Computed values

[r2SCAN] GdGeSbO6 [P312]: modulus of the germanium nuclear quadrupole coupling e²Qq/h = 5.70 MHz, highest pure quadrupole resonance frequency of germanium = 0.950 MHz, electric field gradient (EFG) V_zz at antimony nuclei = 4.36 ×10²¹ V/m², asymmetry parameter η of the Sb EFG tensor = 0.00, modulus of the antimony nuclear quadrupole coupling e²Qq/h = 57.3 MHz, highest pure quadrupole resonance frequency of antimony = 17.2 MHz
[r2SCAN+U+rVV10] Rb2CuCoBr6 [P-1]: energy above the hull (EAH) = 30 meV atom⁻¹, theoretical density = 4.57 g/cm3
[r2SCAN+rVV10] Sr3PtI3 [P21/m]: formation energy from the elements = -1.50 eV atom⁻¹
[r2SCAN0] Cd4As2I3 [Pa-3]: theoretical energy band gap = 3.08 eV
[PBEsol+D3(BJ)] LiSr2AsO [P4/mmm]: lowest ω_opt(Γ) (< 0 if imaginary) = 76.49 1/cm
[PBEsol] CaTa2Ru3 [P4/mmm]: C33 = 215.2 GPa, C44 = 68.39 GPa, Poisson's ratio (Voigt–Reuss–Hill average) = 0.271, speed of sound (longitudinal, polycrystalline) = 4.753 km s⁻¹, transverse sound velocity v_t of the polycrystalline aggregate = 2.662 km s⁻¹, Θ_D (elastic) = 344.5 K
[r2SCAN+U] Zn3Co2Fe12O24 [Imm2]: saturation magnetic polarisation J_s = 0.83 T
[r2SCAN and HSE06] NaCrSe2 [R-3m]: electronic contribution to the dielectric constant = 7.49, ε_ion = 4.12, refractive index = 2.74, n_max − n_min = 0.671, reflectivity below the band gap = 0.216, electronic contribution to the polarizability = 13.5 Å³ per formula unit
[PBEsol] ordered Hf0.375Zr0.5Ti0.125N [Cm], neutral zirconium monovacancy (site 3 of 4), 48-atom cell: density of states within about 0.4 eV of the Fermi energy = 0.304 states/eV per atom
[r2SCAN] Mn2FeAs [Pmmm]: theoretical density = 7.33 g/cm3, decomposition energy ΔE_d (compound minus competing phases) = 121 meV atom⁻¹, cohesive energy of the solid = 3.65 eV atom⁻¹, DOS at E_F = 0.34 per eV per atom
[r2SCAN] SrScCoRuAg [P3m1]: formation energy from the elements = -0.15 eV atom⁻¹
[r2SCAN+rVV10] cubic SrO(100)/tetragonal HfO2(101) stack, coincidence cell 4: work per unit area to separate the interface into two free surfaces = 0.938 J m-2, shortest distance across the interface = 1.93 Å, interface dipole potential = -1.43 eV
[PBEsol] ScRhNiZn [F-43m]: lowest ω_opt(Γ) (< 0 if imaginary) = 162.7 1/cm
[r2SCAN] AgInSTe [Cc]: average volume per atom = 28.9 Å³ per atom
[r2SCAN] TiRhIr2 [P4/mmm]: n(Ti 3d) per atom summed over filled states = 2.8, mean energy of the filled titanium 3d states measured from the Fermi level = -2.50 eV, n(Rh 4d) per atom summed over filled states = 8.2, mean energy of the filled rhodium 4d states measured from the Fermi level = -2.98 eV, n(Ir 5d) per atom summed over filled states = 7.9, mean energy of the filled iridium 5d states measured from the Fermi level = -3.21 eV
[r2SCAN] Sm3InN [Pm-3m]: real relative permittivity (n² − k²) at 633 nm = 5.5, ε_2 at 633 nm = 35
[r2SCAN] Sr2Zn2In4SnPb [P4mm], 2 + 2 superlattice (remark: doubtful: the k-mesh, or the interpolation on it, may be too coarse): unit-cell edge length a = 4.776 Å, unit-cell edge length c = 23.74 Å, nearest-neighbor distance averaged over Sn atoms = 2.641 Å, nearest-neighbor distance averaged over Pb atoms = 2.718 Å
[r2SCAN] ordered Rb1.5Na0.5MoO4 [P-3m1]: shear elastic modulus = 16.6 GPa, Young's modulus E = 41.8 GPa, Poisson ratio = 0.26, theoretical density = 3.88 g/cm3, bulk modulus B = 29.0 GPa, universal elastic anisotropy (A_U) = 0.81
[HSE06 + SOC] beta-ZrSi [Cmcm], electrons: thermopower S with 1e+18 carriers/cm³ at 300 K = -11 uV/K, thermopower S with 1e+19 carriers/cm³ at 300 K = -11 uV/K, thermopower S with 1e+20 carriers/cm³ at 300 K = -11 uV/K, thermopower S with 1e+21 carriers/cm³ at 300 K = -9 uV/K
[r2SCAN+rVV10 with HSE06 band edges] cubic Si(110)/tetragonal CuAlS2(110) junction, coincidence cell 2 (remark: not checked against measurements): VBM of Si relative to CuAlS2 = 1.38 eV, CBM of Si relative to CuAlS2 = -0.64 eV
[r2SCAN+rVV10] La2AgGaSe5 [Cmc21]: Pugh's ratio B/G = 2.25, longitudinal speed of sound = 3.93 km s⁻¹, transverse elastic wave velocity v_t = 2.07 km s⁻¹, mean acoustic wave velocity = 2.32 km s⁻¹, characteristic Debye temperature Θ = 237 K, minimum lattice thermal conductivity = 0.53 W/mK
[r2SCAN] LaCo2Al3 [Cmcm]: plasma frequency = 1.77 eV, r.m.s. Fermi speed = 2.44 ×10⁵ m/s, λ × ρ_0 = 42.4 ×10⁻¹⁶ Ω m², smallest intraband plasma frequency = 1.04 eV, largest principal value of ω_p = 2.42 eV, product of resistivity and electron mean free path along the most favourable axis = 25.2 ×10⁻¹⁶ Ω m²
[r2SCAN] TiNb2Ga [P42/mmc]: formation energy from the elements = -0.27 eV atom⁻¹
[r2SCAN+rVV10] monolayer GeSe on Co(10-10) (remark: the sheet didn't stay whole): ideal work of separation (unrelaxed) = 3.066 J m-2, WF of the contact = 4.827 eV, ΔE_vac on adding the sheet = -0.214 eV
[strained cells' levels (r2SCAN, without spin-orbit coupling)] In2TeSe4 [I4/m]: deformation potential Ξ of the conduction band = 1.6 eV
[PET-MAD-S 1.6+D3(BJ) (machine-learned potential)] KLiSnS2 [C2/m], at 2 GPa: lowest ω_opt(Γ) (< 0 if imaginary) = 32.62 1/cm
[r2SCAN] Hf6FeAl2 [P-62m]: n(Hf 5d) per atom summed over filled states = 3.0, mean energy of the filled hafnium 5d states measured from the Fermi level = -1.63 eV, n(Fe 3d) per atom summed over filled states = 6.9, mean energy of the filled iron 3d states measured from the Fermi level = -1.88 eV, n(Al 3p) per atom summed over filled states = 2.4, mean energy of the filled aluminum 3p states measured from the Fermi level = -2.27 eV
[r2SCAN] V2Ni6Rh [C2/m]: 400–700 nm absorption cross section per volume of a sphere in water in the small-particle limit = 7.8 μm²/μm³, 700–1350 nm absorption cross section per volume of a sphere in water in the small-particle limit = 2.4 μm²/μm³
[r2SCAN] Al5O6(BO3) [Cmc21], at 300 K: 100 × F_cubic/F_harmonic at classical thermal displacements = 12, percentage contribution of four-phonon processes to the scattering of heat-carrying phonons = 9, coherence contribution to lattice thermal conductivity in percent = 7
[r2SCAN] TiMnRh4Zn2 [P4/mmm] (remark: metallic, and in good metals electrons carry most of the heat): Pugh's ratio B/G = 2.37, longitudinal speed of sound = 5.62 km s⁻¹, transverse elastic wave velocity v_t = 2.92 km s⁻¹, mean acoustic wave velocity = 3.27 km s⁻¹, characteristic Debye temperature Θ = 407 K, minimum lattice thermal conductivity = 1.1 W/mK
[r2SCAN+rVV10] Ba2AcPaAs4 [P2/m]: energy above the hull (EAH) = 18 meV atom⁻¹, cohesive energy of the solid = 4.88 eV atom⁻¹, theoretical density = 6.66 g/cm3, formation energy with SOC = -1.470 eV atom⁻¹
[r2SCAN] SrZrSi2O7 [P21/c]: shear elastic modulus = 54 GPa, Young's modulus E = 139 GPa